Calculated properties

1. Rh2CoAl3 (P4/mmm, no. 123): HSE total magnetic moment 0.73 μB per formula unit
2. K2YIO6 (Fm-3m): GGA-PBE total magnetic moment 0.00 μB per formula unit
3. Cs2MoOCl5 (I4mm): HSE12s (remark: another spin order may be lower) total magnetic moment 1.00 μB per formula unit
4. LaMoN3 (R3c, no. 161): GGA-PBEsol total magnetic moment 0.00 μB per formula unit
5. CaPbF6 (R-3): r²SCAN+rVV10 total magnetic moment 0.00 μB per formula unit
6. FeRh4AgGa2 (P4/mmm, no. 123): GGA-PBEsol total magnetic moment 4.50 μB per formula unit
7. Li4Cr2Ti3V3O16 (Cm, no. 8): r²SCAN+U (remark: the magnetic order is undecided) total magnetic moment 1.00 μB per formula unit
8. ScSbTe3 (Fddd, no. 70): r²SCAN+rVV10 total magnetic moment 0.00 μB per formula unit
9. CuMnAs (P4/nmm, no. 129): HSE (remark: not the ground state; doubtful: it relaxed to a cell whose proportions differ from the given one's by over 8%) total magnetic moment 4.86 μB per formula unit
10. B2 CuTi (Pm-3m): HSE (remark: doubtful) total magnetic moment 1.24 μB per formula unit
11. C6H16Br6N4O4Re (P-1, no. 2): r²SCAN+rVV10 total magnetic moment 3.00 μB per formula unit
12. HfV3O8 (Immm, no. 71): HSE (remark: another spin order may be lower) total magnetic moment 3.0 μB per formula unit
13. MnFeCoNi5 (Pmm2, no. 25): WC (remark: another spin order may be lower) total magnetic moment 10.45 μB per formula unit
14. NiCu3Sb2 (P-4m2, no. 115): r²SCAN total magnetic moment 0.00 μB per formula unit
15. Na2NiF5 (C2/c, no. 15): r²SCAN+U total magnetic moment 0.00 μB per formula unit
16. Ba2TiMnO6 (Fm-3m, no. 225): r²SCAN (remark: not the ground state) total magnetic moment 3.0 μB per formula unit
17. TlBiSe2 (R3m, no. 160): r²SCAN+rVV10 total magnetic moment 0.00 μB per formula unit
18. cubic BaFeO3 (Pm-3m): r²SCAN+rVV10 total magnetic moment 4.00 μB per formula unit
19. Y2Bi3O6I3 (Fmm2): r²SCAN+D4 total magnetic moment 0.00 μB per formula unit
20. Rb2NaCeF6 (Fm-3m, no. 225): r²SCAN+U (remark: the magnetic order is undecided) total magnetic moment 1.0 μB per formula unit
21. Co2BiCu2In (P3m1, no. 156): r²SCAN (remark: another spin order may be lower) total magnetic moment 2.45 μB per formula unit
22. Ba2NbF8 (Cm, no. 8): r²SCAN total magnetic moment 0.00 μB per formula unit
23. Mn3FeGe2 (Ibam, no. 72): r²SCAN total magnetic moment 0.00 μB per formula unit
24. UGeS (I4/mmm, no. 139): LDA (remark: another spin order may be lower) total magnetic moment 1.6 μB per formula unit
25. In2Te (P-3m1): r²SCAN+rVV10 total magnetic moment 0.00 μB per formula unit
26. CaGe2O5 (P-1, no. 2): r²SCAN+rVV10 total magnetic moment 0.00 μB per formula unit
27. NbReTe (F-43m): r²SCAN total magnetic moment 0.00 μB per formula unit
28. Ta2Fe3Co (R-3m): r²SCAN (remark: the magnetic order is undecided) total magnetic moment 0.00 μB per formula unit
29. Fe3RhAl4 (I4/mmm, no. 139): r²SCAN total magnetic moment 2.98 μB per formula unit
30. LaNiNb2O7F (P4/mmm, no. 123): GGA-PBEsol (remark: another spin order may be lower) total magnetic moment 2.00 μB per formula unit
31. TiMnRh2 (P4/mmm, no. 123): LDA (remark: not the ground state; doubtful: it relaxed to a cell whose proportions differ from the given one's by over 8%) total magnetic moment 2.82 μB per formula unit
32. Cd3TeS2 (Fdd2, no. 43): HSE total magnetic moment 0.00 μB per formula unit